Simulation summary

Within r2SCAN+rVV10, Cu2MgAlTe4 (I-42m) is found to have a shear modulus of 12.7 GPa, a Young's modulus of 35.3 GPa, a Poisson ratio of 0.39, a density of 5.11 g/cm³, a hydrostatic bulk modulus of 52.8 GPa and a universal anisotropy index of 0.73.